- Cu2InGaO4 (P-3m1): PBE+D3 cell volume V 101.0 Å³, number of atoms in the cell 8
- Na2AgAuF4 (Pm): r²SCAN conventional cell volume (8 atoms) 109.5 Å³
- BaAgAs (P63/mmc): LDA conventional cell volume 155.6 Å³, number of formula units Z 2, volume per atom 25.93 Å³
- Ca2P (I4_1/amd): GAM unit cell volume 404.8 Å³, number of formula units Z 4, volume per atom 33.73 Å³
- SrAg2Br4 (C2/m): r2SCAN+rVV10 volume of the conventional unit cell 432.5 Å³, number of atoms in the cell 14
- PbCd3SeS3 (Cm): PET-MAD-S 1.6 (machine-learned potential) unit cell volume (Z = 2) 429.8 Å³
- tin monosulfide (Pm-3m): MS2 unit cell volume 42.65 Å³, number of formula units Z 1, volume per atom 21.33 Å³
- Sc2Ge2Se5 (P-3m1): rev-vdW-DF2 cell volume V (9 atoms) 211.1 Å³
- Y3InO6 (R3): MACE-MPA-0 (machine-learned potential) unit cell volume (hexagonal axes, Z = 3) 436.7 Å³, volume per atom 14.56 Å³
- Zr4Rh4SbAs3 (P-43m): GGA-PBEsol unit-cell volume 226.2 Å³, number of formula units Z 1
- OsHBr4Cl2 (P-1): r2SCAN+D3(BJ) unit cell volume (8 atoms) 207.2 Å³
- InAlNSb (P3m1): WC volume of the unit cell (4 atoms) 87.13 Å³, volume per atom 21.78 Å³
- LaNi2Ag3 (P6/mmm): HSE03+SOC conventional cell volume (6 atoms) 110.4 Å³
- BaZnAl3 (I-4m2): LDA unit-cell volume 216.8 Å³, number of formula units Z 2
- MnFe15 (Pm-3m): r²SCAN (remark: doubtful: the run may have ended in a false, metastable or unconverged electronic or spin state) unit-cell volume (16 atoms) 191.9 Å³
- lanthanum tantalate (Cmc2_1): HSE unit cell volume (Z = 4) 328.6 Å³
- WMoNi6 (P-6m2): EAM (force field) unit cell volume 94.46 Å³, number of formula units Z 1, volume per atom 11.81 Å³
- Ca3Pd2Ga9 (Immm): r²SCAN cell volume V (Z = 2) 515.5 Å³
- Ga6N5P (P-6m2): PET-OMat-S+D3(BJ) (machine-learned potential) volume of the conventional unit cell (Z = 1) 205.1 Å³
- MnSn4 (Im-3m): LDA conventional cell volume (10 atoms) 238.4 Å³
- MnHf3S8 (R-3m): r2SCAN+rVV10 unit cell volume (hexagonal axes) 787.7 Å³, number of atoms in the cell 36, volume per atom 21.88 Å³
- GdTl3 (Pm-3m): r²SCAN conventional cell volume (Z = 1) 107.1 Å³
- Sc2MnPd5 (Pbam): r²SCAN unit cell volume 253.9 Å³, number of formula units Z 2
- HgAs2 (Pna2_1): r²SCAN conventional cell volume 330.6 Å³, number of atoms in the cell 12